First-principles data

r2SCAN run on ScHfSb (P4/nmm) finished: D_calc = 8.37 g cm⁻³, ΔE vs. competing phases = 18 meV/atom, cohesive energy (E_coh) = 5.07 eV/atom, DOS at E_F = 0.82 per eV per atom
r2SCAN run on spinel LiCo2O4 finished: D_calc = 5.04 g cm⁻³, ΔE vs. competing phases = -26 meV/atom, cohesive energy (E_coh) = 4.72 eV/atom, DOS at E_F = 0.60 per eV per atom
r2SCAN+rVV10 run on B3ON2F (Pnma, no. 62) finished: D_calc = 2.32 g cm⁻³, ΔE vs. competing phases = 19 meV/atom, cohesive energy (E_coh) = 6.58 eV/atom
r2SCAN+rVV10 run on SrSn3Te4 (R-3m) finished: D_calc = 5.95 g cm⁻³, ΔE vs. competing phases = 38 meV/atom, cohesive energy (E_coh) = 3.48 eV/atom
r2SCAN run on La2AlSi3 (Imm2, no. 44) finished: D_calc = 4.80 g cm⁻³, ΔE vs. competing phases = 2 meV/atom, cohesive energy (E_coh) = 4.97 eV/atom, DOS at E_F = 0.33 per eV per atom
r2SCAN+rVV10 run on alpha-cristobalite silica (P41212, no. 92) finished: D_calc = 2.47 g cm⁻³, ΔE vs. competing phases = 16 meV/atom, cohesive energy (E_coh) = 6.54 eV/atom; vs lab value: density = 2.26 g/cm³ (cristobalite, X-ray density, phase in fly ash sintered at 1200 C, X-ray diffraction), cohesive energy = 6.4 eV per atom (α-cristobalite)
r2SCAN+U run on LaMnAlO4 (P1, no. 1) finished: D_calc = 5.98 g cm⁻³, ΔE vs. competing phases = 39 meV/atom
r2SCAN+rVV10 run on Nb11Co10Au4Hg4Sn11 (Amm2, no. 38) finished: D_calc = 10.47 g cm⁻³, ΔE vs. competing phases = 58 meV/atom, cohesive energy (E_coh) = 4.72 eV/atom, DOS at E_F = 0.18 per eV per atom